Q: What does PBE0 give for cubic Fr2MoCuI6 [Fm-3m] (under 0.5 GPa pressure) (remark: not the ground state; without LO-TO splitting)?
A: The ω_max(Γ) is 175 cm⁻¹.

Task: estimate the r2SCAN result for orthorhombic calcium zinc oxysulfide [Pnma] (remark: without LO-TO splitting).
Answer: ω_max(Γ) 612 cm⁻¹

Task: estimate the r2SCAN result for orthorhombic NbRuO4 [Cmmm] (remark: doubtful: the cells may be in different spin or electronic states, so their differences needn't come from the stated change; without LO-TO splitting).
Answer: ω_max(Γ) 717 cm⁻¹

Task: estimate the vdW-DF-cx result for CsCl-type IrAl (remark: without LO-TO splitting).
Answer: ω_max(Γ) 299 cm⁻¹

Q: What does PET-MAD-S 1.6 (machine-learned potential) give for monoclinic Y2AlInO6 [Cm] (-1% (100) biaxial strain) (remark: without LO-TO splitting)?
A: The ω_max(Γ) is 752 cm⁻¹.

Q: What does r2SCAN+rVV10 give for diindium pentatelluride(I) (remark: without LO-TO splitting)?
A: The ω_max(Γ) is 204 cm⁻¹.

Q: What does PET-OMat-S+D3(BJ) (machine-learned potential) give for monoclinic Ga2Al2Te5Se [Cm] (remark: without LO-TO splitting)?
A: The ω_max(Γ) is 298 cm⁻¹.

Task: estimate the BLYP result for MgZn3O4 [P-4m2] (on the lattice of CdZn3O4) (remark: without LO-TO splitting).
Answer: ω_max(Γ) 515 cm⁻¹